{"compound": "NiPdAs", "space_group": "#189", "method": "r²SCAN", "plasma energy (a) [eV]": 4.0, "plasma energy (c) [eV]": 4.2}
{"compound": "IrAl₄Ge", "space_group": "#141", "method": "PBEsol + spin-orbit coupling", "plasma energy [eV]": 4.5, "root mean square Fermi speed [×10⁶ m/s]": 0.73, "states of both spins at Fermi level [per eV per atom]": 0.26, "electron phonon coupling lambda": 0.33, "transport electron phonon coupling": 0.33, "phonon energy below which half of the transport coupling lies [meV]": 19}
{"compound": "cubic Laves phase LaNi₂", "method": "r²SCAN", "plasma energy [eV]": 3.7, "root mean square Fermi speed [×10⁶ m/s]": 0.43, "coupling weighted logarithmic mean phonon energy [meV]": 8.6, "coupling weighted root mean square phonon energy [meV]": 12, "lambda times mean square phonon energy [meV²]": 55, "phonon energy below which half of lambda lies [meV]": 8.9}
{"compound": "PaPt₃", "space_group": "#194", "method": "PBEsol + spin-orbit coupling", "plasma energy [eV]": 3.1, "root mean square Fermi speed [×10⁶ m/s]": 0.36, "coupling weighted logarithmic mean phonon energy [meV]": 10, "coupling weighted root mean square phonon energy [meV]": 12, "lambda times mean square phonon energy [meV²]": 39, "phonon energy below which half of lambda lies [meV]": 9.9}
{"compound": "Sc₃GeSe₂", "space_group": "#71", "method": "r²SCAN", "plasma energy [eV]": 3.9, "root mean square Fermi speed [×10⁶ m/s]": 0.63, "coupling weighted logarithmic mean phonon energy [meV]": 22, "coupling weighted root mean square phonon energy [meV]": 24, "lambda times mean square phonon energy [meV²]": 130, "phonon energy below which half of lambda lies [meV]": 24}
{"compound": "Zr₄C₃O", "space_group": "#65", "method": "r²SCAN", "plasma energy [eV]": 4.9, "root mean square Fermi speed [×10⁶ m/s]": 0.73, "states of both spins at Fermi level [per eV per atom]": 0.22, "electron phonon coupling lambda": 0.40, "transport electron phonon coupling": 0.46, "phonon energy below which half of the transport coupling lies [meV]": 34}
{"compound": "ZrNi₄P₂", "space_group": "#136", "method": "r²SCAN", "plasma energy [eV]": 3.4, "root mean square Fermi speed [×10⁶ m/s]": 0.24, "states of both spins at Fermi level [per eV per atom]": 0.88, "electron phonon coupling lambda": 0.42, "transport electron phonon coupling": 0.45, "phonon energy below which half of the transport coupling lies [meV]": 21}
{"compound": "Ti3GeO", "space_group": "Cmcm", "method": "r²SCAN", "plasma energy (a) [eV]": 3.1, "plasma energy (b) [eV]": 2.2, "plasma energy (c) [eV]": 3.3}
{"compound": "ScZnSn", "space_group": "#194", "method": "PBEsol + spin-orbit coupling", "plasma energy [eV]": 2.6, "root mean square Fermi speed [×10⁶ m/s]": 0.51, "coupling weighted logarithmic mean phonon energy [meV]": 16, "coupling weighted root mean square phonon energy [meV]": 19, "lambda times mean square phonon energy [meV²]": 48, "phonon energy below which half of lambda lies [meV]": 19}
{"compound": "CaHgSn", "space_group": "#186", "method": "r²SCAN", "plasma energy (a) [eV]": 1.8, "plasma energy (c) [eV]": 1.1}
{"compound": "Nb₁₀Si₆C", "space_group": "#162", "method": "r²SCAN", "plasma energy [eV]": 3.4, "root mean square Fermi speed [×10⁶ m/s]": 0.37, "states of both spins at Fermi level [per eV per atom]": 0.49, "electron phonon coupling lambda": 0.47, "transport electron phonon coupling": 0.47, "phonon energy below which half of the transport coupling lies [meV]": 21}